{"compound": "hexagonal SrGaSbO", "space_group": "P63mc, hexagonal", "system": "mobile holes (h⁺)", "method": "r2SCAN with spin–orbit coupling", "(PF/τ)_max (300 K) [×10¹⁰ W/(m K² s)]": 4.7, "(PF/τ)_max (600 K) [×10¹⁰ W/(m K² s)]": 13, "(PF/τ)_max (900 K) [×10¹⁰ W/(m K² s)]": 26}
{"compound": "corundum-structured Al2O3(11−20) covered by Rh(001)", "method": "r2SCAN+rVV10", "remark": "this method failed a lab check: a work of adhesion's change between two substrates", "W_sep [J/m^2]": 1.67, "min(W_sep, 2γ_metal) [J/m^2]": 1.67, "θc [deg]": 117}
{"compound": "tetragonal FeGaAl", "space_group": "I4mm, tetragonal", "system": "double counting: fixed, bands: r2scan, kelvin: 600", "method": "r2SCAN+DMFT at 600 K with a fixed double counting, paramagnetic", "band gap of the paramagnetic state from DMFT [eV]": 0.0, "largest PM-state long-lived site magnetic moment along one axis calculated with DMFT [μ_B]": 0.14, "largest instantaneous local magnetic moment along one axis from DMFT [μ_B]": 1.66}
{"compound": "VSb2Se4", "space_group": "C2/m", "method": "r2SCAN+rVV10", "magnitude of the V spin magnetic moment with spin-orbit coupling [μ_B]": 2.47, "net spin magnetisation including spin-orbit coupling [μB per formula unit]": 2.99}
{"compound": "tetragonal MgHfAgIn", "space_group": "P4mm, tetragonal", "method": "r²SCAN", "Hf 5d contribution to N(EF) in states per eV per Hf atom": 1.13, "Ag 4d contribution to N(EF) in states per eV per Ag atom": 0.074, "In 5s contribution to N(EF) in states per eV per In atom": 0.10, "In 5p contribution to N(EF) in states per eV per In atom": 0.28}
{"compound": "ilmenite-type ZnTiO3", "space_group": "R-3", "system": "O 1s core level, reference: IrO2, in space group 136", "method": "r²SCAN", "binding energy with respect to the top of the valence band [eV]": 527.92, "core-level ΔEb [eV]": -2.08, "core-level binding energy shift due to initial-state effects [eV]": -3.29, "final-state contribution to the core-level shift [eV]": 1.21}
{"compound": "Sr2SnO4", "space_group": "P42/ncm", "system": "-0.5% uniaxial strain along [001]", "method": "PBEsol", "median optical transition energy [eV]": 8.427, "E_strain [meV per atom]": 0.198, "σ (uniaxial, tension positive) [GPa]": -0.751}
{"compound": "BaAgSeF", "space_group": "P4/nmm", "method": "r²SCAN", "pressure derivative of the highest mode frequency [cm-1/GPa]": 5.8, "mode Grüneisen parameter of the highest-frequency phonon": 1.12, "minimum Grüneisen coefficient of vibrational modes with wavenumbers of at least 50 cm-1": 1.0, "B [GPa]": 52}
{"compound": "tetragonal La2W2N5", "space_group": "P4/mmm, tetragonal", "method": "r²SCAN", "plasma frequency [eV]": 3.89, "√⟨v_F²⟩ [×10⁵ m/s]": 5.91, "ρλ [×10⁻¹⁶ Ω m²]": 21.2, "lowest plasma frequency ωp [eV]": 3.10, "largest principal value of ωp [eV]": 4.22, "ρλ along the most favorable axis [×10⁻¹⁶ Ω m²]": 19.4}
{"compound": "trigonal TeAsBr", "space_group": "P3m1, trigonal", "system": "at the lattice parameters of TeAsI", "method": "evGW0@r2SCAN", "theoretical smallest valence-to-conduction band gap at the same k-point [eV]": 2.013}
{"compound": "tetragonal Bi2Cu2O2TeSe", "space_group": "P4mm, tetragonal", "method": "r2SCAN with spin–orbit coupling", "remark": "The undoped crystal's own electrons and holes change the coefficient by 10 μV/K or more up to 10²⁰ per cm³ at 300 K, up to 10²⁰ at 600 K and up to 10²¹ at 900 K, and the second set's often at heavier doping and lower temperature too. Those values, of which some even have their sign reversed, hang on the gap, and on giving electrons and holes the same relaxation time. r2SCAN can close a real gap. HSE06 gives these bands a gap of 0.24 eV", "intrinsic S at T = 600 K (DOS scattering model) [μV/K]": -78, "intrinsic S at T = 900 K (DOS scattering model) [μV/K]": -61}
{"compound": "CuAlTe2", "space_group": "I-42d", "method": "r2SCAN+rVV10", "sum of the elastic compliance constants s11 and s12 at 0 K [1/TPa]": 13.8, "elastic compliance constant s13 at T = 0 K [1/TPa]": -8.00, "elastic compliance constant s33 at T = 0 K [1/TPa]": 21.6}